When Asᵢ in InLiK₂As₂ (Cmce) is calculated with r²SCAN+rVV10 with HSE06 band edges, the emission FWHM at 300 K for hole capture in charge state -1 is 0.25 eV.

We ran DFT-r2SCAN on KSb₄F₁₃ (I4̄) and found that its 298 K rms displacement ⟨u_c²⟩^(1/2) of potassium atoms is 0.140 Å, its rms thermal displacement of K atoms normal to the c axis at 298 K is 0.208 Å, its 298 K rms displacement ⟨u_c²⟩^(1/2) of antimony atoms is 0.142 Å, its rms thermal displacement of Sb atoms normal to the c axis at 298 K is 0.133 Å, its 298 K rms displacement ⟨u_c²⟩^(1/2) of fluorine atoms is 0.167 Å and its rms thermal displacement of F atoms normal to the c axis at 298 K is 0.164 Å.

We ran PET-MAD-S 1.6 (machine-learned potential) on coesite (SiO₂) (biaxial ε∥ = -0.8%, (010) plane) and found that its energy relative to the unstrained structure is 1.066 meV per atom and its mean in-plane stress σ∥ (positive = tensile) is -1.871 GPa.

When Al₂MgTeSe₃ (P1) is calculated with r²SCAN and r²SCAN+rVV10, the maximum Pockels coefficient r_max is 2.85 pm/V, the maximum electro-optic figure of merit n³r is 35.8 pm/V and the max. EO figure of merit n³r/εr (εr parallel to the field) is 4.55 pm/V.

We ran DFT-r2SCAN on Bi₂In₂Au₇Ag (C2/m) and found that its N(EF) with SOC is 0.35 per eV per atom.

We ran DFT-r2SCAN on the (11-20) surface of InGaAlAs3 (P3m1) (6.2 Å film) and found that its computed direct gap Eg,dir is 0.911 eV.

We ran DFT-r2SCAN on Sc₃BO₆ (Cmc2₁) (temperature: 300 K) and found that its median mean free path of heat-carrying phonons is 27 nm, its median group velocity of heat-carrying phonons is 4.3 km s⁻¹ and its thermal-conductivity-weighted median phonon lifetime is 4.9 ps.

When the (010) surface plane of ZnCd₂Te₃ (Cc) (6.7 Å thin film) is calculated with r²SCAN+D3(BJ)-ATM (remark: doubtful: it includes the strain energy of another functional's geometry), the surface energy is 0.39 J/m^2.

We ran r²SCAN shifted to the HSE06 gap on PdHoLaSe₃ (P2₁/m) and found that its refractive index for 589 nm light polarised at an angle of 39° to the a-axis is 3.23, its real part of the refractive index for E ∥ b at 589 nm is 3.51 and its refractive index (589 nm, 25° from c) is 3.73.

We ran r²SCAN+rVV10 on AmCuRb₂Cl₆ (C2/m) and found that its 3d-projected local density of states at the Fermi level per eV per copper atom is 0.52, its 6d-projected local density of states at the Fermi level per eV per americium atom is 0.013, its 5f-projected local density of states at the Fermi level per eV per americium atom is 2.35 and its 3p-projected local density of states at the Fermi level per eV per chlorine atom is 0.073.

When Sn₂Pd₄SrBa (P6̄m2) is calculated with DFT-r2SCAN, the energy width ΔE of the hyperbolic window is 0.55 eV and the mean imaginary part of the interband dielectric function from 800 to 2500 nm is 7.5.

When Ga₃NiTa₂ (P6₃/mmc) is calculated with DFT-r2SCAN, the unscreened Drude plasma energy is 3.16 eV, the lowest principal unscreened plasma frequency is 2.47 eV, the first (lowest) plasmon energy is 19.13 eV, the solar absorptivity of the opaque material is 46 %, the visible transmittance T_vis at a film thickness of 10 nm is 21 % and the energy width ΔE of the hyperbolic window is 0.00 eV.

We ran DFT-r2SCAN on the (31-2) surface of W3Al8 (C2/m) (ending in W3Al8 over W3Al8) and found that its surface relaxation Δz of the outer W atoms (relative to the slab center, outward positive) is -0.15 Å.

We ran DFT-r2SCAN on GaZn₂Ir₂ (P4/mbm) and found that its ρλ figure of merit along the worst transport axis is 51.6 ×10⁻¹⁶ Ω m².

We ran DD-RSH-CAM on V_Te in In₂ZnTe₃Se (P1) (1a site at (0.64, 0.14, 0.26)) and found that its transition level ε(2+/0) measured from the VBM is 0.42 eV, its transition level ε(2+/0) measured down from the CBM is 1.47 eV, its transition level ε(0/2-) measured from the VBM is 1.71 eV and its transition level ε(0/2-) measured down from the CBM is 0.19 eV.

We ran BEEF-vdW on Nb₂CO₂ (R3̄m) (remark: doubtful: it includes the strain energy of another functional's geometry) and found that its heat of formation is -1.67 eV per atom.

We ran r²SCAN+U on neutral Vac_V in V₇Ba₈O₂₂ (C2/m) (4i, frac. coords. 0.05 0 0.13, μ_V at the V-rich limit) and found that its formation energy E_f is 1.34 eV.

When Cu₃BiS₃ (P2₁2₁2₁) (structure relaxed at the r²SCAN level) is calculated with CAM-B3LYP, the computed band gap is 4.38 eV. Experiment gives it an optical gap of 1.4 eV (direct forbidden Tauc fit, optical absorption).

We ran r²SCAN+U shifted to the HSE06 gap on WScCa₂O₆ (P2₁/c) and found that its n(589 nm, E ⊥ ab) is 1.66, its real part of the refractive index for E ∥ b at 589 nm is 1.92 and its a-axis refractive index at 589 nm is 1.98.

We ran r²SCAN and r²SCAN+rVV10 on Mg2TeSe (I-42d) and found that its ε(0) is 7.0.

When a random alloy of Sc0.733Y0.267S (Fm-3m) is calculated with DFT-r2SCAN, the alloy mixing energy E_mix is 18.7 meV per atom, the ΔH_mix/[x(1 − x)] is 0.191 eV per shared site, the density is 3.95 g/cm^3 and the relative volume deviation from Vegard's law is 0.5 %.

We ran r²SCAN+U on SnMn₂CaO₆ (R3) and found that its heat capacity per unit mass at constant volume and 298 K is 0.530 kJ/(kg K).

We ran DFT-r2SCAN on Ta₄Ca₅O₁₅ (P3̄c1) and found that its mean atomic volume is 12.6 Å³ per atom.

When HCl (Cmc2₁) is calculated with r²SCAN+rVV10, the effective mass of electrons is 0.48 mₑ.

We ran DFT-r2SCAN on Ga₂MnNb₃C₂ (P3m1) and found that its average volume of niobium atoms by Bader partitioning is 13.6 Å3, its average volume of manganese atoms by Bader partitioning is 10.6 Å3, its average volume of gallium atoms by Bader partitioning is 18.8 Å3 and its average volume of carbon atoms by Bader partitioning is 11.0 Å3.

We ran AMSET without the carriers' screening of phonons (r²SCAN's bands fitted to HSE06's, with spin-orbit coupling) on SnSr₃I₂ (C2/m) (temperature: 900, bands: hse06, carriers: electrons, doping: 19) and found that its thermoelectric power from AMSET for 10¹⁹ electrons/cm³ at 900 K is -422 μV K⁻¹, its peak n-type thermoelectric power factor S²σ at 900 K from AMSET is 14.7 μW/(cm K²), its n-type PF_max at 900 K (AMSET, best axis) is 16.1 μW/(cm K²), its n-type power factor anisotropy at 900 K (AMSET, best-axis peak over worst-axis value at the same doping) is 1.2 and its ZT at optimal n-type doping (T = 900 K, assumed κL) is 0.85.

We ran r²SCAN+rVV10 on BiPtBa (P6̄m2) and found that its principal component of the electric field gradient at the barium site is -4.51 ×10²¹ V/m², its η of the EFG at Ba is 0.00, its Ba quadrupolar coupling constant CQ (absolute value) is 25.7 MHz, its maximum barium nuclear quadrupole resonance (NQR) frequency is 12.9 MHz, its principal component of the electric field gradient at the bismuth site is -26.2 ×10²¹ V/m² and its η of the EFG at Bi is 0.00.

We ran DFT-r2SCAN on GaSrLiN₂ (C2/m) and found that its E(VB) − E(VB−1) is 0.00 eV.

We ran DFT-r2SCAN on Sn₃InMg₄ (Pmmm) and found that its g(EF) is 0.37 per eV per atom.

We ran r²SCAN and r²SCAN+rVV10 on HfSe3 (P21/m) and found that its highest polar longitudinal optical phonon frequency is 294 1/cm.

We ran DFT-r2SCAN on neutral V_O in ZnCu₂Sr₂O₂S₂ (I4/mmm) (in the oxygen-rich limit) and found that its formation energy before relaxation is 5.24 eV and its change in total magnetic moment is 0.0 Bohr magnetons.

We ran HSE06+D3 on gamma-InSe (R3m) (shear strain of +4.5% between the [11̄00] and [0001] directions) and found that its frequency of the lowest Γ-point optical mode (negative values denote imaginary frequencies) is 39.21 1/cm.